Computed values

With r2SCAN shifted to the HSE06 gap, we obtain for KSbIF3 [P-1, No. 2] a refractive index n (λ → ∞) of 1.91, an electronic part of the relative permittivity (εel) of 3.63, a real refractive index (589 nm) of 1.98, a long-wavelength Δn of 0.234, an optical birefringence at 589 nm of 0.290 and an Abbe value of 16.

With r2SCAN shifted to the HSE06 gap, we obtain for Cu3TaSe3S [R3m, No. 160] a refractive index n (λ → ∞) of 2.58, an electronic part of the relative permittivity (εel) of 6.65, a real refractive index (589 nm) of 2.79, a long-wavelength Δn of 0.035, an optical birefringence at 589 nm of 0.045 and a direct-transition absorption onset at α = 1 × 10⁴ cm⁻¹ of 3.12 eV.

Calculations on Fe6OF11 [Cm] with r2SCAN+U shifted to the HSE06 gap yield a refractive index n (λ → ∞) of 1.65, an electronic part of the relative permittivity (εel) of 2.73, a real refractive index (589 nm) of 1.78, a long-wavelength Δn of 0.127, an optical birefringence at 589 nm of 0.345 and a direct-transition absorption onset at α = 1 × 10⁴ cm⁻¹ of 2.10 eV.

With r2SCAN shifted to the HSE06 gap + spin-orbit coupling, we obtain for BaUON2 [P4/mmm, No. 123] a refractive index n (λ → ∞) of 2.87, an electronic part of the relative permittivity (εel) of 8.25, a real refractive index (589 nm) of 3.08, a long-wavelength Δn of 0.681, an optical birefringence at 589 nm of 0.703 and a direct-transition absorption onset at α = 1 × 10⁴ cm⁻¹ of 1.23 eV.

Calculations on CrB2O6 [Ibam] with r2SCAN shifted to the HSE06 gap yield a refractive index n (λ → ∞) of 2.18, an electronic part of the relative permittivity (εel) of 4.75, a real refractive index (589 nm) of 2.36, a long-wavelength Δn of 0.286, an optical birefringence at 589 nm of 0.416 and a direct-transition absorption onset at α = 1 × 10⁴ cm⁻¹ of 2.74 eV.

Calculations on AlPSe2S2 [P1, No. 1] with r2SCAN+rVV10 shifted to the HSE06 gap yield a refractive index n (λ → ∞) of 2.39, an electronic part of the relative permittivity (εel) of 5.69, a real refractive index (589 nm) of 2.51, a long-wavelength Δn of 0.086, an optical birefringence at 589 nm of 0.096 and an Abbe value of 15.

With r2SCAN shifted to the HSE06 gap, we obtain for ZnSn(SO4)3 [R3c, No. 161] a refractive index n (λ → ∞) of 1.60, an electronic part of the relative permittivity (εel) of 2.58, a real refractive index (589 nm) of 1.62, a long-wavelength Δn of 0.004, an optical birefringence at 589 nm of 0.006 and an Abbe value of 60.

With r2SCAN+rVV10 shifted to the HSE06 gap, we obtain for IrAsBr2 [P3m1, No. 156] a refractive index n (λ → ∞) of 2.73, an electronic part of the relative permittivity (εel) of 7.46, a real refractive index (589 nm) of 2.99, a long-wavelength Δn of 0.016, an optical birefringence at 589 nm of 0.062 and a direct-transition absorption onset at α = 1 × 10⁴ cm⁻¹ of 2.81 eV.

Calculations on Cs7NbIn3As5 [P-1] with r2SCAN+rVV10 shifted to the HSE06 gap yield a refractive index n (λ → ∞) of 2.70, an electronic part of the relative permittivity (εel) of 7.27, a real refractive index (589 nm) of 3.29, a long-wavelength Δn of 0.218, an optical birefringence at 589 nm of 0.723 and a direct-transition absorption onset at α = 1 × 10⁴ cm⁻¹ of 1.73 eV.

Calculations on Na2ZnSbH [P21/m, No. 11] with r2SCAN shifted to the HSE06 gap yield a refractive index n (λ → ∞) of 2.73, an electronic part of the relative permittivity (εel) of 7.44, a real refractive index (589 nm) of 3.50, a long-wavelength Δn of 0.541, an optical birefringence at 589 nm of 1.139 and a direct-transition absorption onset at α = 1 × 10⁴ cm⁻¹ of 2.29 eV.

Calculations on ScTaS4 [C2/m, No. 12] with r2SCAN+rVV10 shifted to the HSE06 gap yield a refractive index n (λ → ∞) of 3.29, an electronic part of the relative permittivity (εel) of 10.9, a real refractive index (589 nm) of 4.18, a long-wavelength Δn of 0.759, an optical birefringence at 589 nm of 1.128 and a direct-transition absorption onset at α = 1 × 10⁴ cm⁻¹ of 0.68 eV.

Calculations on Na2PrErSe4 [P2/m] with r2SCAN+rVV10 shifted to the HSE06 gap yield a refractive index n (λ → ∞) of 2.39, an electronic part of the relative permittivity (εel) of 5.71, a real refractive index (589 nm) of 2.56, a long-wavelength Δn of 0.144, an optical birefringence at 589 nm of 0.198 and a direct-transition absorption onset at α = 1 × 10⁴ cm⁻¹ of 3.21 eV.